Computed values

At the r2SCAN+rVV10 level, Fm-3m CrN(100) with a R-3m B6P(10-11) overlayer shows a work of separation W_sep of 1.61 J/m2, a minimum atom–atom distance between film and substrate of 2.34 Å and an interface dipole potential step ΔV of 1.38 eV.

According to r2SCAN+rVV10, I4/mmm OsAl2(001) with a F-43m ZnTe(110) overlayer, coincidence cell 2 has a work of separation W_sep of 1.10 J/m2, a minimum atom–atom distance between film and substrate of 2.47 Å and an interface dipole potential step ΔV of 1.46 eV.

According to r2SCAN+rVV10, Pm-3m BaSnO3(100) with an Immm V3B4(001) overlayer (remark: this method failed a lab check: work of separation) has a work of separation W_sep of 3.57 J/m2.

According to r2SCAN+rVV10, Fm-3m NbN(100) with a P6_3/mmc Ti2AlN(0001) overlayer has a work of separation W_sep of 3.60 J/m2, a minimum atom–atom distance between film and substrate of 2.08 Å and a CPD of 1.67 eV.

At the r2SCAN+rVV10 level, Cr(110) on a ζ-Fe2N-structured V2C(110) substrate shows a work of separation W_sep of 3.90 J/m2, a Wad (capped at 2γ_metal) of 3.90 J/m2, an equilibrium wetting angle θeq of 76 ° and a separation between the metal and substrate slabs of 1.75 Å.

At the r2SCAN+rVV10 level, I-42m Cu2WS4(001) with a Fm-3m NdS(100) overlayer (remark: this method failed a lab check: work of separation) shows a work of separation W_sep of 0.636 J/m2.

According to r2SCAN+rVV10, I-42d CuAlS2(110) with a F-43m BeSe(110) overlayer has an ideal work of separation of 1.43 J/m2, a d_min across the interface of 2.07 Å and an interfacial dipole shift of -0.08 eV.

According to r2SCAN+rVV10, P4mm BaTiO3(100) with a P4_2/n Zr3Si(100) overlayer (remark: this method failed a lab check: work of separation) has a work of separation W_sep of 2.93 J/m2.

At the r2SCAN+rVV10 level, Amm2 BaTiO3(010) on P-62m CaP(10-10) shows a work of separation W_sep of 1.21 J/m2, a minimum atom–atom distance between film and substrate of 1.67 Å and an interface dipole potential step ΔV of 1.14 eV.

According to r2SCAN+rVV10, P6_3/m Ba4Ta2O9(0001) with a P6_3/mmc MoTe2(0001) overlayer has a work of separation W_sep of 0.224 J/m2, a minimum atom–atom distance between film and substrate of 3.65 Å and an interface dipole potential step ΔV of 0.662 eV.

According to r2SCAN+rVV10, P2_1/c HfO2(10-1) with a P6_3/mmc BN(0001) overlayer has a work of separation W_sep of 0.50 J/m2, a minimum atom–atom distance between film and substrate of 1.53 Å and an interface dipole potential step ΔV of 0.68 eV.

At the r2SCAN+rVV10 level, P6_3/mmc AuSn(0001) with a R-3m PdCoO2(0001) overlayer shows a work of separation W_sep of 3.38 J/m2, a minimum atom–atom distance between film and substrate of 2.56 Å and a CPD of -0.19 eV.

According to r2SCAN+rVV10, P-6m2 WC(10-10) with a P4_2/n Zr3Ge(100) overlayer has a work of separation W_sep of 4.35 J/m2, a minimum atom–atom distance between film and substrate of 2.07 Å and a CPD of -1.92 eV.

At the r2SCAN+rVV10 level, R-3m PtTe(0001) with an Im-3m Li(110) overlayer, coincidence cell 2 shows a work of separation W_sep of 1.42 J/m2, a minimum atom–atom distance between film and substrate of 2.59 Å and a CPD of -1.47 eV.

According to r2SCAN+rVV10, P6_3/mmc MoTe2(0001) with a Pnma TaVO5(010) overlayer has a work of separation W_sep of 0.240 J/m2, a minimum atom–atom distance between film and substrate of 3.14 Å and an interface dipole potential step ΔV of 1.28 eV.

According to r2SCAN+rVV10, P63/mmc Zr3Al3C5(0001) on Cmc21 Si2N2O(010) (remark: this method failed a lab check: work of separation) has a work of separation W_sep of 2.76 J/m2.

At the r2SCAN+rVV10 level, F-43m InP(100) with an I4/mmm Ba3In2O6(001) overlayer shows a work of separation W_sep of 0.93 J/m2, a minimum atom–atom distance between film and substrate of 2.17 Å and an interface dipole potential step ΔV of -1.85 eV.

According to r2SCAN+rVV10, C2/m Hf2Te(001) on R-3m Ba2NF(01-12) (remark: this method failed a lab check: work of separation) has a work of separation W_sep of 0.50 J/m2.

According to r2SCAN+rVV10, Fm-3m SrS(100) with a Fm-3m GeTe(100) overlayer has a work of separation W_sep of 0.591 J/m2, a minimum atom–atom distance between film and substrate of 3.09 Å and an interface dipole potential step ΔV of 1.14 eV.

According to r2SCAN+rVV10, Pm-3m CsBr(110) with a Fm-3m Ag(110) overlayer, coincidence cell 2 (remark: this method failed a lab check: work of separation) has a work of separation W_sep of 0.443 J/m2.

At the r2SCAN+rVV10 level, P-3m1 SrMg2Bi2(0001) with a P6_3/mmc GaSe(0001) overlayer shows a work of separation W_sep of 0.27 J/m2 and a minimum atom–atom distance between film and substrate of 3.03 Å.

According to r2SCAN+rVV10, Fm-3m TiN(100) with a Fd-3m PrMg2(100) overlayer has a work of separation W_sep of 1.71 J/m2, a minimum atom–atom distance between film and substrate of 2.12 Å and a CPD of 0.808 eV.

At the r2SCAN+rVV10 level, P-42_1m BaTe3(001) with a Fm-3m Cu(100) overlayer (remark: this method failed a lab check: work of separation) shows a work of separation W_sep of 1.62 J/m2.

At the r2SCAN+rVV10 level, Ru(0001) on a rhombohedral oxyfluoride-structured YOF(0001) substrate (remark: this method failed a lab check: a work of adhesion's change between two substrates) shows a work of separation W_sep of 0.630 J/m2, a Wad (capped at 2γ_metal) of 0.626 J/m2 and an equilibrium wetting angle θeq of 144 °.